Rh2Si (space group Pnma) | revPBE+D3 | net magnetization: 0.00 μ_B/atom
Tl2Pu2Cl7 (space group Cmmm) | r2SCAN+rVV10 | net magnetization: 1.00 μ_B/atom